Simulation summary

Formula, Symmetry, Method, Relative energy vs. Imm2 ordering [meV per atom]
monoclinic W2SSe3, "C2/m, monoclinic", r2SCAN+D3(BJ), -0.259